Simulation summary

Within r2SCAN+rVV10, the 189Os Mössbauer spectrum of AgOs2O2Br6 (space group Cm) is found to have a mean isomer shift against a source of ¹⁸⁹Ir of 0.45 mm/s.